Calculated properties

compound & space group & case & method & remark & result \\
\hline
interface between Ca and ZrO$_2$ & - & - & r2SCAN with HSE06 band edges & a learned potential made the glass; doubtful & barrier height Φ$_{Bp}$ 4.36 eV \\
alpha-LiNH2 & I-4 & - & DFT-r2SCAN & - & calculated energy band gap 3.88 eV \\
orthorhombic Cr$_2$Se$_2$ClI & No. 25 & - & DFT (LDA) & - & max. atomic spin moment m$_s$ 2.996 μB \\
monoclinic BaAl$_4$O$_7$ & No. 15 & - & DFT-r2SCAN & - & bulk modulus 108 GPa \\
cubic Si$_3$As$_4$ & No. 215 & - & DFT-r2SCAN & signs depend on the cell's orientation & bare electronic contribution to r$_{41}$ -4.07 pm/V \\
triclinic Y$_4$CoGa$_3$W$_4$O$_{24}$(310) & No. 1 & no spin & r2SCAN+rVV10 & - & specific surface energy 1.26 J m⁻² \\
defect chalcopyrite ZnGa2S4 & I-4 & F on S's site & r2SCAN with HSE06 band edges & - & E(+/−) - E$_{VBM}$ 2.35 eV; E$_{CBM}$ - E(+/−) 1.19 eV \\
Sr8Mn3RuO16 & I4/mmm & - & r2SCAN+U & - & atomic volume 13.3 Å³ per atom \\
Ba2Bi2O2Se3 & C2/m & holes & r2SCAN with spin–orbit coupling & The undoped crystal's own electrons and holes change the coefficient by 10 μV/K or more up to 10¹⁸ per cm³ at 900 K, and the second set's often at heavier doping and lower temperature too. Those values hang on the gap, and on giving electrons and holes the same relaxation time. r2SCAN usually makes a gap too narrow. HSE06 gives these bands a gap of 1.42 eV & Seebeck coefficient at 600 K and a carrier concentration of 1e+18 cm⁻³ 604 μV/K; Seebeck coefficient at 600 K and a carrier concentration of 1e+19 cm⁻³ 408 μV/K; Seebeck coefficient at 600 K and a carrier concentration of 1e+20 cm⁻³ 223 μV/K; Seebeck coefficient at 600 K and a carrier concentration of 1e+21 cm⁻³ 79 μV/K \\
cubic Ta$_2$MoOs & No. 225 & - & DFT-HSE06 & - & calculated energy band gap 0.00 eV \\
hexagonal Mg$_2$Cu$_3$Si & No. 194 & - & DFT-PBEsol & - & ρ(300 K) for 8 nm × 8 nm wire 12.2 μΩ cm \\
rhombohedral CsFeF$_6$ & No. 166 & on the lattice of CsOsF6 & DFT-HSE06 & - & min. optical phonon freq. at Γ (imag. as negative) 21.63 cm-1 \\
β-BeO & - & copper substituting for beryllium, in the growth that favours it most & r2SCAN with HSE06 band edges & further charges may be stable & formation energy E$_f$ of the defect with charge +1 for a Fermi level at the top of the valence band 0.45 eV; formation energy E$_f$ of the defect with charge 0 for a Fermi level at the top of the valence band 2.06 eV; formation energy E$_f$ of the defect with charge -1 for a Fermi level at the top of the valence band 6.20 eV; formation energy E$_f$ of the defect with charge -3 for a Fermi level at the top of the valence band 23.04 eV \\
monoclinic GaAl$_7$N$_8$ & No. 8 & - & DFT-r2SCAN & - & 46 component of the elastic stiffness tensor in Voigt notation -0.8 GPa \\
monoclinic Cs$_2$KTl$_3$Br$_6$ & No. 12 & - & DFT-HSE06 & - & calculated smallest direct band-gap energy E$_g$,dir 4.25 eV; calculated fundamental gap including spin–orbit effects 3.87 eV; calculated direct band gap with SOC 3.97 eV \\
rhombohedral PdNiO$_2$ & No. 166 & +1% biaxial strain in the (0001) plane & DFT-PBEsol & - & min. optical phonon freq. at Γ (imag. as negative) 148.4 cm-1 \\
Cs4Zn2PbGe & Amm2 & - & DFT-r2SCAN & - & ΔE$_{hull}$ 0.0 meV/atom; E$_{coh}$ 1.76 eV per atom; crystal density 4.67 g/cm3; formation energy per atom including spin-orbit coupling -0.218 eV per atom \\
triclinic C$_{12}$H$_{10}$CoN$_8$ & No. 2 & - & r2SCAN+rVV10 & - & atomic volume 10.0 Å³ per atom \\
tetragonal AuGeP$_2$ & No. 122 & - & DFT-PBEsol & - & atomic volume 20.5 Å³ per atom \\
monoclinic Sc$_5$Rh$_2$ & No. 15 & - & DFT-r2SCAN & - & scandium 3d density of states at the Fermi energy per eV per scandium atom 1.08; rhodium 4d density of states at the Fermi energy per eV per rhodium atom 0.18 \\
Tl6WO12 & R-3 & - & r2SCAN shifted to the HSE06 gap & - & refractive index at 589 nm (E ⊥ c) 2.83; refractive index n in the crystallographic c direction at λ = 589 nm 2.76 \\
tetragonal K$_2$O$_8$IBr & No. 119 & - & DFT-PBEsol & - & atomic volume 18.0 Å³ per atom \\
orthorhombic CsPdCl$_3$(110) & No. 72 & 8.3 Å film & DFT-HSE06 & - & average nearest-neighbour interatomic distance 2.532 Å; distance between the top and bottom atomic planes of the slab 6.931 Å; shortest interatomic distance 2.282 Å \\
triclinic C$_{16}$H$_{15}$ClN$_2$O$_6$ & No. 2 & - & r2SCAN with spin–orbit coupling & - & valence-band spin-splitting energy 0.00 meV; valence-band linear Rashba/Dresselhaus spin-splitting coefficient 0.00 eV Å; conduction-electron spin splitting 0.00 meV; CB spin-splitting coefficient α 0.00 eV Å \\